First-principles data

According to DFT-r2SCAN, MgMn5As4 (space group Cm) has a unit cell volume of 849.2 Å³ and a number of formula units Z of 4.

According to optB86b-vdW, NaAg<sub>2</sub>Te<sub>2</sub> (space group No. 164) has a cell volume of 134.4 Å³, a number of formula units Z of 1 and a volume per atom of 26.89 Å³.

At the DFT-r2SCAN level, La6Ce3N10 (space group Cm) shows a unit cell volume (38 atoms) of 666.1 Å³.

According to r2SCAN+rVV10, chromium(II) fluoride (CrF<sub>2</sub>) (space group No. 14) has a cell volume (6 atoms) of 76.72 Å³.

At the DFT-r2SCAN level, Er<sub>5</sub>Co<sub>2</sub>Te<sub>2</sub> (space group No. 63) shows a cell volume of 865.4 Å³, a number of formula units Z of 4 and a volume per atom of 24.04 Å³.

At the DFT-PBEsol level, TiV3Ru4 (space group P4/mmm) shows a cell volume (8 atoms) of 106.8 Å³.

At the r2SCAN+rVV10 level, C<sub>2</sub>H<sub>8</sub>N<sub>2</sub>S<sub>2</sub>Zn<sub>2</sub> (space group No. 61) shows a conventional cell volume of 665.0 Å³ and a number of atoms in the cell of 64.

According to DFT-r2SCAN, ScNbRu<sub>2</sub> (space group No. 123) has a conventional cell volume (Z = 1) of 64.20 Å³.

According to DFT (LDA), rutile GeO2 (space group P42/mnm) has a unit cell volume of 55.40 Å³ and a number of atoms in the cell of 6.

According to r2SCAN+rVV10, FePS<sub>4</sub> (space group No. 11) has a volume of the conventional unit cell (Z = 2) of 244.2 Å³ and a volume per atom of 20.35 Å³.

According to DFT-r2SCAN, Y<sub>4</sub>MgCu (space group No. 216) has a cell volume (96 atoms) of 2658 Å³.

According to r2SCAN+U, CrTa<sub>16</sub>Mo<sub>7</sub>O<sub>48</sub> (space group No. 1) has a unit cell volume of 857.5 Å³, a number of atoms in the cell of 72 and a volume per atom of 11.91 Å³.

At the GFN1-xTB (tight binding) level, Al<sub>5</sub>P<sub>4</sub>Sb (space group No. 160) shows a cell volume (hexagonal axes) of 661.2 Å³ and a number of formula units Z of 3.

At the DFT (LDA) level, Sc<sub>3</sub>AlO<sub>6</sub> (space group No. 146) shows a unit-cell volume (hexagonal axes) of 312.0 Å³ and a number of formula units Z of 3.

According to SCAN, RuCoAl2 (space group I4/mmm) has a unit cell volume (Z = 4) of 195.8 Å³.

At the DFT-HSE06 level, Rh<sub>4</sub>Co (space group No. 12) (remark: doubtful) shows a unit cell volume of 134.2 Å³, a number of formula units Z of 2 and a volume per atom of 13.42 Å³.